We ran PW91 on Co$_7$GeSi [P3m1, trigonal] (remark: another spin order may be lower) and found that its magnetic moment is 8.75 μB per formula unit.